With r²SCAN+rVV10, we obtain for Cs2SCl6 (Fm-3m) a net moment of 0.00 μB/formula unit.